{"formula": "B11 TiAg", "sg": "P4/nmm, no. 129", "xc": "PET-OMAD-S (machine-learned potential)", "bulk elastic modulus [GPa]": 111}
{"formula": "TbB3O6", "sg": "P2_1, no. 4", "xc": "GGA-PBE", "bulk elastic modulus [GPa]": 135}
{"formula": "NiSe2", "sg": "Pa-3, no. 205", "xc": "PET-OMAD-S (machine-learned potential)", "bulk elastic modulus [GPa]": 104}
{"formula": "Ti2CuAl", "sg": "I4/mmm, no. 139", "xc": "MACE-MPA-0 (machine-learned potential)", "bulk elastic modulus [GPa]": 107}
{"formula": "SrCuBi", "sg": "P63/mmc", "xc": "r²SCAN", "bulk elastic modulus [GPa]": 46}
{"formula": "CuAgAl2S4", "sg": "I-4, no. 82", "xc": "PET-OMAD-S (machine-learned potential)", "bulk elastic modulus [GPa]": 80}
{"formula": "ordered Al0.25Ga0.75N", "sg": "P-43m, no. 215", "xc": "GGA-PBEsol", "bulk elastic modulus [GPa]": 191}
{"formula": "Ba2TaIrO6", "sg": "P4/mmm, no. 123", "xc": "MACE-MPA-0 (machine-learned potential)", "bulk elastic modulus [GPa]": 159}